Computed values

Ni3ZnMgO8 in R3m by r2SCAN+U → theoretical band gap 0.27 eV
Sn3Pb3S4Se2 in P3m1 by LAK (remark: doubtful: it relaxed to a cell whose proportions differ from the given one's by over 8%) → formation energy -0.58 eV per atom
Bi2InAu3 in Cmcm by r2SCAN+rVV10 → volume 24.2 Å³ per atom
Au6Pd in R-3m by r2SCAN → permittivity at 633 nm (ε1) -11, permittivity at 633 nm (ε2) 11
TaHfMoP3 in R3 by HSE06 (remark: doubtful: it includes the strain energy of another functional's geometry) → formation energy -1.04 eV per atom
Mg2Ca2As2O in I4/mmm by r2SCAN → electron Frohlich coupling 0.788, electron polaron binding 32 meV, electron polaron mass 0.29 m_e, hole Frohlich coupling 1.12, hole polaron binding 46 meV, mean longitudinal polar phonon 40 meV
C16H17N3O4 in P-1, C vacancy, site 2i at 0.45 0.74 0.24, in equilibrium with the phases into which the crystal would decompose by r2SCAN+rVV10 with HSE06 band edges → formation energy with Fermi level in mid gap 0.14 eV
InHgBa4 in P4/mmm by r2SCAN → permittivity at 633 nm (ε1) -5.8, permittivity at 633 nm (ε2) 9.9
Ag2SrS2 in I4/mmm by PET-OMAD-S (machine-learned potential) → bulk modulus 69 GPa
Rh6CaSb3As in P-6m2 by r2SCAN → absorption of a small sphere in water (400 to 700 nm) 14 μm²/μm³, absorption of a small sphere in water (700 to 1350 nm) 4.8 μm²/μm³
La2Al3Ge4 in Cmce, (010) surface, ending in half a plane of Al over Ge by r2SCAN → work function 4.37 eV
Al4NPAs2 in P-42m by PET-MAD-S 1.6 (machine-learned potential) → lowest optical phonon at the zone centre (negative if imaginary) 122.3 cm⁻¹